First-principles data

Hg2VO3(AsO4) in Cm by r2SCAN + SOC => valence spin splitting 14 meV, valence spin splitting coefficient α 0.23 eV Å, conduction spin splitting 0.00 meV, conduction spin splitting coefficient α 0.05 eV Å